Simulation summary

Sr₇Al₆ZrO₁₈ (space group R3̄) / the RPA on formation and cohesion (on r2SCAN's orbitals) / atomisation energy per atom within the random phase approximation (RPA): 5.84 eV per atom